First-principles data

We ran PBEsol on InAl3P4 (P-43m) and found that its volume of the conventional unit cell (8 atoms) is 172.4 Å³.

We ran AM05+U on ScAu5 (F-43m) and found that its volume of the conventional unit cell is 437.5 Å³ and its number of formula units Z is 4.

We ran PBEsol on Al2Ga2NP3 (Cm, No. 8) and found that its volume of the conventional unit cell (Z = 2) is 278.4 Å³.

We ran r²SCAN on Ba2Sb3AsP2 (P1) and found that its volume of the conventional unit cell is 250.6 Å³ and its number of formula units Z is 1.

We ran r²SCAN on potassium tetrafluorobromate (I4/mcm, No. 140) and found that its volume of the conventional unit cell is 421.0 Å³, its number of atoms in the cell is 24 and its volume per atom is 17.54 Å³.

We ran LDA on Mo2SeTe3 (P3m1, No. 156) and found that its volume of the conventional unit cell is 137.8 Å³ and its number of atoms in the cell is 6.

We ran SevenNet-0 (machine-learned potential) on AlGa2Li3O6 (C2/m, No. 12) and found that its volume of the conventional unit cell (24 atoms) is 213.5 Å³.

We ran r²SCAN on RbBrF2 (R-3m) and found that its volume of the conventional unit cell (hexagonal axes) is 324.1 Å³, its number of atoms in the cell is 12 and its volume per atom is 27.01 Å³.

We ran Tersoff (force field) on wurtzite silicon carbide and found that its volume of the conventional unit cell (4 atoms) is 41.42 Å³.

We ran PW91 on Ge5Si (P-3m1, No. 164) and found that its volume of the conventional unit cell is 281.4 Å³, its number of atoms in the cell is 12 and its volume per atom is 23.45 Å³.

When IrTa4Zn3 (Pmmm, No. 47) is calculated with PBEsol, the volume of the conventional unit cell (8 atoms) is 124.1 Å³.

We ran MACE-MPA-0 (machine-learned potential) on AlBa4H4In3Sn4 (P3m1, No. 156) and found that its volume of the conventional unit cell (16 atoms) is 416.7 Å³ and its volume per atom is 26.04 Å³.